1. ScHfZrCu (space group P4mm, No. 99): DFT (r2SCAN) electrons per atom (filled shells, Sc 3d) 1.8, band centre from the Fermi level (filled shells, Sc 3d) -1.39 eV, electrons per atom (filled shells, Hf 5d) 3.1, band centre from the Fermi level (filled shells, Hf 5d) -1.94 eV, electrons per atom (filled shells, Zr 4d) 3.2, band centre from the Fermi level (filled shells, Zr 4d) -1.30 eV
2. FeOF (space group P4_2/m, No. 84), at a temperature of 300 K: r2SCAN+U lattice thermal conductivity within one 100 nm grain (a) 4.6 W/(m K), lattice thermal conductivity within one 100 nm grain (b) 4.6 W/(m K), lattice thermal conductivity within one 100 nm grain (c) 9.1 W/(m K)